Computed values

Within r2SCAN, against HSE06's band edges, an interstitial H atom (H_i) in InNaK2Sb2 [Ibam] is found to have a defect's donor level, below the conduction-band bottom of 0.33 eV, a defect's acceptor level, above the valence-band top of 0.83 eV, a defect's deepest level, from the nearer band edge of 0.33 eV and a formation energy of interstitial H⁺ at the valence-band top of 0.81 eV.